{"compound": "silver(I) hexafluoroarsenate (AgAsF6)", "space_group": "Fm-3m", "system": "(100) surface", "method": "r²SCAN+rVV10", "remark": "the crystal distorts in a learned potential", "surface electron affinity (semilocal DFT) [eV]": 5.08, "surface ionization potential (semilocal DFT) [eV]": 7.50}
{"compound": "ErBiO3", "space_group": "R3c", "system": "(10-10) surface", "method": "r²SCAN+rVV10", "remark": "from the mean of two faces 0.4 eV apart; a learned potential puts a cut that couldn't be used 0.28 J/m² lower; 4f levels left out", "surface electron affinity (semilocal DFT) [eV]": 2.15, "surface ionization potential (semilocal DFT) [eV]": 5.63}